When KCuSe (P4/nmm) is calculated with r2SCAN, the unit-cell volume (Z = 2) is 136.8 Å³. When NbRhSi (F-43m) is calculated with SevenNet-l3i5+D3(BJ) (machine-learned potential), the cell volume is 199.3 Å³ and the number of formula units Z is 4. When Mg₆Te₅Se (C2/m) is calculated with PBEsol, the unit cell volume is 595.6 Å³ and the number of atoms in the cell is 24. We ran r2SCAN on Ga4P2AsSb (Pmm2) and found that its unit cell volume is 182.6 Å³, its number of formula units Z is 1 and its volume per atom is 22.83 Å³. When SiGe₃ (Imm2) is calculated with HSE06, the unit cell volume is 354.0 Å³ and the number of formula units Z is 4. We ran PBEsol on EuBaTi₂O₆ (P4/mmm) and found that its conventional cell volume is 121.4 Å³ and its number of formula units Z is 1. We ran MACE-MPA-0 (machine-learned potential) on Mg₂ZnO₃ (C2/c) and found that its unit-cell volume (24 atoms) is 235.4 Å³. We ran RPBE on B2 NiAl (Pm-3m) and found that its unit-cell volume is 24.74 Å³ and its number of formula units Z is 1. We ran PBEsol on CsBr2 (I4/mmm) and found that its conventional cell volume is 515.7 Å³, its number of formula units Z is 4 and its volume per atom is 42.98 Å³. When ordered Sn₀.₅Ge₀.₃Si₀.₂ (Cm) is calculated with r2SCAN, the volume of the unit cell (20 atoms) is 561.7 Å³. When Bi₄Te₃ (C2/m) is calculated with r2SCAN, the conventional cell volume is 504.5 Å³ and the number of atoms in the cell is 14. We ran r2SCAN on bcc Ta and found that its cell volume (2 atoms) is 36.10 Å³ and its volume per atom is 18.05 Å³. When Mn2Ga2Sn3Si2 (I4/mmm) is calculated with PBEsol, the cell volume is 320.2 Å³, the number of formula units Z is 2 and the volume per atom is 17.79 Å³. We ran HSE06+D3 on MoS₂ (P6₃/mmc) and found that its unit cell volume is 99.78 Å³ and its number of formula units Z is 2. We ran r2SCAN on SrLiSi (P6₃/mmc) and found that its unit cell volume (Z = 2) is 150.2 Å³. We ran r2SCAN+U on Fe₃O₅ (C2/c) and found that its cell volume V (32 atoms) is 329.3 Å³. When MgRhN (P4₂/mmc) is calculated with PET-MAD-S 1.6 (machine-learned potential), the volume of the conventional unit cell is 79.62 Å³ and the number of atoms in the cell is 6. When LiBiCl₄ (C2/m) is calculated with SevenNet-l3i5+D3(BJ) (machine-learned potential), the cell volume V (12 atoms) is 306.2 Å³. When GeTiO3 (Pm-3m) is calculated with LAK, the unit-cell volume is 59.35 Å³ and the number of atoms in the cell is 5. We ran HSE06 on CaMoO₄ (P4/nbm) and found that its volume of the unit cell is 156.0 Å³ and its number of formula units Z is 2. We ran r2SCAN on NiRuS₄ (P2₁/c) and found that its conventional cell volume (12 atoms) is 181.4 Å³ and its volume per atom is 15.12 Å³. We ran r2SCAN on Be₁₅InSn₁₆P₃₂ (P-4) and found that its volume of the unit cell (Z = 1) is 1295 Å³. We ran HSE06 on LaPtSbO₆ (P312) and found that its unit-cell volume (9 atoms) is 124.6 Å³. We ran HSE06 on MgRuIrSn (Imm2) and found that its volume of the unit cell (8 atoms) is 123.0 Å³ and its volume per atom is 15.38 Å³.